Ti3TaNb2W3Al3 [Imm2] | r²SCAN | mean separation ⟨d⟩ between tantalum and its 8 closest neighbors: 2.772 Å
Na2H2P2O6·6H2O [C2/c] | r2SCAN+rVV10 | bulk/shear modulus ratio: 2.06 | speed of sound (longitudinal): 5.32 km s⁻¹ | shear wave velocity: 2.89 km s⁻¹ | mean sound speed: 3.22 km s⁻¹ | Debye temp.: 463 K | κ_L,min: 1.4 W m⁻¹ K⁻¹
AgHg2GaS4 (silver mercury gallium sulfide) [Pmn2_1] | MPB, on r2SCAN with the gap of HSE06 | short-wavelength limit of anomalous group-velocity dispersion in a waveguide: 1249 nm
CaYCu2Ge2 (calcium yttrium copper germanide) [P-3m1] | PBEsol | elastic stiffness coefficient c33: 74.20 GPa | elastic stiffness coefficient c44: 48.79 GPa | Poisson's ratio ν_H in the Hill approximation: 0.241 | speed of sound (longitudinal, polycrystalline): 4.843 km s⁻¹ | isotropic aggregate V_S: 2.828 km s⁻¹ | Debye temperature (elastic): 350.0 K
hexagonal lanthanum oxide [P-3m1], Sr–N complex (Sr(La)–N(O)) | r²SCAN (remark: N_O–Sr_La(+6) may not be converged; the host may rearrange around N_O–Sr_La(+4); N_O–Sr_La(+4) may not be converged) | (6+/4+) transition level above the valence band: -0.32 eV
La2Ni3Si5 [Ibam] | r²SCAN | ⟨ε_2^inter⟩ (800–2500 nm): 34
KNaSe5 [Cm] | r2SCAN+rVV10 | energy spacing of the two uppermost valence bands: 1.01 eV
intermetallic CaLaZnCu [P3m1] | HSE03+SOC (remark: doubtful) | mean Fermi velocity ⟨v_F⟩: 2.511 10⁵ m/s
intermetallic Sr2MgBi2 [Cmc2_1] | r2SCAN+rVV10 | elastic stiffness constant C44: 15.6 GPa | elastic stiffness constant C55: 27.0 GPa | elastic stiffness constant C66: 30.3 GPa
Na2SrZrCl8 (sodium strontium zirconium chloride) [P2/m] | r2SCAN+rVV10 | Zr 4d orbital occupancy per atom: 2.3 | Cl 3p orbital occupancy per atom: 5.6 | chlorine 3p band centre (filled states only, valence band top at zero): -1.80 eV
Hg2Cd2ZnSe5 [I-4m2] | the Wannier-Mott model (on r2SCAN's masses and permittivity) (remark: by the Wannier-Mott model) | E_b (lowest singlet exciton, G0W0 QP levels): 0.0055 eV
MgPd2PtO6 (magnesium palladium platinum oxide) [Cmmm], interstitial H (H(i)), in equilibrium with the phases into which the crystal would decompose | r2SCAN with HSE06 band edges | defect formation energy at the valence band maximum (q = +1): 0.95 eV | defect formation energy at the valence band maximum (q = 0): 1.41 eV